NbPt (P4/mmm)
functional: r2SCAN
heat of formation: -0.71 eV atom⁻¹

NHS₇ (Pnma)
functional: r2SCAN+rVV10
heat of formation: 0.04 eV atom⁻¹
observed: formation enthalpy = 89.3 kJ/mol (298 K)

caesium carbonate (Cs₂CO₃) (P2₁/c)
functional: PET-OMat (a learned potential that was trained on PBE), at its own relaxed structure and not DFT's
heat of formation: -1.74 eV atom⁻¹
observed: formation enthalpy = -1119 kJ/mol, or -1.933 eV/atom (298 K)

YNiCu (P6̄m2)
functional: r2SCAN
heat of formation: -0.27 eV atom⁻¹

GdNiSn (P6₃/mmc)
functional: r2SCAN
remark: doubtful: it includes the strain energy of another functional's geometry
heat of formation: -0.58 eV atom⁻¹

Y₂MnGaC (P4/mmm)
functional: r2SCAN
heat of formation: -0.53 eV atom⁻¹

Sr₂MnZrO₆ (Fm3̄m)
functional: r2SCAN+U
heat of formation: -3.12 eV atom⁻¹

MoMn₃Te₈ (R3̄m)
functional: BEEF-vdW
remark: doubtful: it includes the strain energy of another functional's geometry
heat of formation: -0.14 eV atom⁻¹

MnHC₂O₃ (P2₁/c)
functional: r2SCAN
heat of formation: -1.06 eV atom⁻¹

KCu2HfBr8 (P-1)
functional: r2SCAN+rVV10
heat of formation: -1.14 eV atom⁻¹

La₂Zn₃Sn (Fmmm)
functional: r2SCAN
heat of formation: -0.56 eV atom⁻¹

BaAgGaGe2 (I-4m2)
functional: PBEsol
heat of formation: -0.41 eV atom⁻¹

CaCo₂O₄ (P2/m)
functional: r2SCAN
heat of formation: -1.87 eV atom⁻¹

YCu3V4O12 (Im-3)
functional: r2SCAN
heat of formation: -2.28 eV atom⁻¹

HfTiCSe (P6₃mc)
functional: r2SCAN
heat of formation: -1.25 eV atom⁻¹

LiGd₄H₃Br₈ (Pm)
functional: r2SCAN
heat of formation: -1.68 eV atom⁻¹

D1a WNi₄
functional: MACE-MPA-0 (machine-learned potential)
heat of formation: -0.11 eV atom⁻¹

RbNaAl₂Si₂ (P4mm)
functional: LDA
remark: doubtful: it includes the strain energy of another functional's geometry
heat of formation: -0.09 eV atom⁻¹

Ag3VO4 (C2/c)
functional: BLYP
heat of formation: -1.27 eV atom⁻¹

Fr2LiAsO4 (Cmc21)
functional: r2SCAN
heat of formation: -1.89 eV atom⁻¹

PdSnSb (F4̄3m)
functional: PBEsol
heat of formation: -0.35 eV atom⁻¹

HfZrAuAg (P4mm)
functional: optB86b-vdW
heat of formation: -0.37 eV atom⁻¹

IrPtGe (F4̄3m)
functional: r2SCAN
heat of formation: -0.31 eV atom⁻¹

Ir₃Ga (Fm3̄m)
functional: BEEF-vdW
heat of formation: 0.18 eV atom⁻¹

Ba₄GeP (P4/mmm)
functional: r2SCAN
heat of formation: -0.83 eV atom⁻¹

AgCu₅ (P6̄2m)
functional: TM
heat of formation: 0.08 eV atom⁻¹

ScZr₂InB (P4/mmm)
functional: r2SCAN
heat of formation: -0.52 eV atom⁻¹

AgZn₃InS₅ (P1)
functional: r2SCAN
heat of formation: -0.81 eV atom⁻¹

PtPd2Ge4 (R-3m)
functional: r2SCAN
heat of formation: -0.29 eV atom⁻¹

BiSc₃(BO₃)₄ (R32)
functional: r2SCAN+rVV10
heat of formation: -3.00 eV atom⁻¹

BaLa3SbSi3O13 (P21)
functional: r2SCAN
heat of formation: -3.21 eV atom⁻¹

Ta₂Nb₂FePt (Cmme), 1:1 superlattice
functional: r2SCAN
heat of formation: -0.21 eV atom⁻¹